compound	space group	method	remark	result
TaPd intermetallic	P4/nmm, #129	vdW-DF3-opt1	-	cell volume (Z = 2) 64.95 Å³
3R-ScAgO<sub>2</sub>	-	MACE-MPA-0 (machine-learned potential)	-	cell volume (hexagonal axes) 171.8 Å³; number of atoms in the cell 12
ThCo<sub>2</sub> intermetallic	I4<sub>1</sub>/amd, #141	r2SCAN	-	cell volume 222.6 Å³; number of atoms in the cell 12
C4HN5	P21/c	rVV10	-	cell volume 489.4 Å³; number of atoms in the cell 40; volume per atom 12.24 Å³
La<sub>3</sub>Ni<sub>2</sub>PtSn<sub>3</sub> intermetallic	P-62m, #189	r2SCAN	-	cell volume (Z = 1) 205.2 Å³
CsCl-type YMg	-	TPSS	-	cell volume (Z = 1) 54.34 Å³
BaNiSO	Cmcm, #63	HSE06	-	cell volume 299.1 Å³; number of atoms in the cell 16; volume per atom 18.70 Å³
AgZn<sub>4</sub>Te<sub>4</sub>Br	R3m, #160	r2SCAN+rVV10	-	cell volume (hexagonal axes) 851.7 Å³; number of formula units Z 3
Y<sub>3</sub>CuC<sub>4</sub> (yttrium copper carbide)	Immm, #71	PBE	-	cell volume 229.3 Å³; number of formula units Z 2
W2Mo3Si3	Ibam	r2SCAN	-	cell volume (32 atoms) 455.4 Å³
RuAg<sub>3</sub> intermetallic	Cmmm, #65	PBEsol	-	cell volume (Z = 2) 127.0 Å³
Tl<sub>2</sub>Hg<sub>3</sub>S<sub>4</sub> (thallium mercury sulfide)	C2/c, #15	r2SCAN+rVV10	-	cell volume (Z = 4) 915.5 Å³
half-Heusler ScNiSb	F-43m, #216	PET-OMat-S+D3(BJ) (machine-learned potential)	-	cell volume (12 atoms) 218.9 Å³; volume per atom 18.24 Å³
CdCl<sub>2</sub> (cadmium(II) chloride)	I-42d, #122	MACE-MPA-0 (machine-learned potential)	doubtful: it relaxed to a cell whose proportions differ from the given one's by over 8%	cell volume 432.5 Å³; number of atoms in the cell 12
MnInBO5	C2/c	r2SCAN+U	-	cell volume (32 atoms) 302.1 Å³
Mg<sub>2</sub>Pd<sub>10</sub>Al<sub>3</sub>Ga intermetallic	Amm2, #38	PET-OMat-S (machine-learned potential)	-	cell volume 484.2 Å³; number of formula units Z 2